formula & symmetry & case & method & remark & result \\
\hline
cubic BAs & F-43m & +0.8% biaxial strain in the (111) plane & BLYP & - & mean electron effective mass 0.32 electron masses \\
Nb1 O10 Ta3 & Amm2, No. 38 & -3.6% (001) biaxial strain, out-of-plane dimension fixed & GGA-PBE & doubtful & hole mass (harmonic mean over directions) 1.794 m_e \\
hcp titanium & - & - & GGA-PBE & - & lowest optical phonon at the zone centre (negative if imaginary) 132.2 cm⁻¹ \\
Rh4 Sc6 Sn1 & P$\bar{6}$m2, No. 187 & - & r2SCAN, from the optical spectrum & - & plasma energy of the free electrons 2.44 eV \\
H3 Ti2 & P4$_{2}$/nnm, No. 134 & - & GGA-PBE & - & net magnetic moment 0.00 μB per atom \\
Ga1 S3 Tl1 & Cmc2$_{1}$, No. 36 & - & r2SCAN+rVV10 & - & mean electron effective mass 0.21 electron masses \\
Hf1 Ni1 Si1 & Pnma, No. 62 & - & r²SCAN & - & net magnetic moment 0.00 μB per atom \\
CeNi$_{2}$B$_{2}$C (cerium nickel borocarbide) & I4/mmm, No. 139 & - & r²SCAN & - & density 7.25 g/cm³; energy above competing phases -35 meV/atom; cohesive energy 6.06 eV/atom; states at Fermi level 0.65 per eV per atom \\